Formula & Symmetry & Method & Total magnetic moment per formula unit [Bohr magnetons] \\
\hline
monoclinic Al3GaLa3 & C2/m & DFT (r2SCAN) & 1.11 \\
hexagonal Zr4N3 & P63/mmc & DFT (PBEsol) & 0.00 \\